Calculated properties

With LDA, we obtain for tetragonal Ca₂Au₂STeF₂ (space group P4mm, tetragonal) a unit cell volume (Z = 1) of 140.6 Å³.
With SCAN+rVV10, we obtain for orthorhombic HgSiS (space group Pmn2₁, orthorhombic) a volume of the unit cell of 131.6 Å³ and a number of atoms in the cell of 6.
Calculations on trigonal Rh₂Pd (space group P3̄m1, trigonal) with PBEsol yield a volume of the unit cell of 41.54 Å³, a number of formula units Z of 1 and a volume per atom of 13.85 Å³.
With PET-OMAD-S (machine-learned potential), we obtain for HfTiMo2Si8 (space group Pm) a unit-cell volume of 171.7 Å³ and a number of formula units Z of 1.
With LDA, we obtain for rock-salt strontium monoxide (space group Fm3̄m, cubic) a conventional cell volume (8 atoms) of 130.8 Å³.
Calculations on C15 NbCo₂ (space group Fd3̄m, cubic) with PBEsol yield a conventional cell volume of 293.5 Å³, a number of formula units Z of 8 and a volume per atom of 12.23 Å³.
Calculations on tetragonal NdMnAsO (space group P4/nmm, tetragonal) with r2SCAN yield a unit cell volume (Z = 2) of 148.0 Å³.
With PET-OMat-S (machine-learned potential), we obtain for monoclinic SiVN₂F₂ (space group Pm, monoclinic) a unit cell volume of 83.72 Å³ and a number of atoms in the cell of 6.
With r2SCAN, we obtain for orthorhombic Zn₆STe₅ (space group C222, orthorhombic) a volume of the conventional unit cell of 645.5 Å³, a number of atoms in the cell of 24 and a volume per atom of 26.89 Å³.
Calculations on Nb₂AlC MAX phase with PBE yield a unit cell volume (Z = 2) of 117.4 Å³ and a volume per atom of 14.67 Å³.
Calculations on Te3Cl2 (space group P21/c) with PBE+D3(BJ) yield a unit cell volume of 599.9 Å³ and a number of formula units Z of 4.
Calculations on monoclinic Bi₅SbTe₈S (space group Cm, monoclinic) with r2SCAN+D3(BJ) yield a cell volume of 1014 Å³, a number of formula units Z of 2 and a volume per atom of 33.80 Å³.
Calculations on Ba3SiO (space group Pm-3m) with r2SCAN yield a volume of the unit cell of 154.4 Å³, a number of atoms in the cell of 5 and a volume per atom of 30.89 Å³.
With r2SCAN, we obtain for KScH3 (space group Pm-3m) a volume of the conventional unit cell of 69.70 Å³ and a number of formula units Z of 1.
With PBEsol, we obtain for tetragonal V₂TaIr₉ (space group P4/mmm, tetragonal) a unit cell volume (12 atoms) of 167.9 Å³.
With EAM (force field), we obtain for hexagonal AgPtAu₂ (space group P6̄m2, hexagonal) a unit cell volume of 66.02 Å³ and a number of atoms in the cell of 4.